First-principles data

With r2SCAN, we obtain for Al3Ge2La2LuNi in No. 38 a unit-cell volume (18 atoms) of 377.4 Å³ and a volume per atom of 20.97 Å³.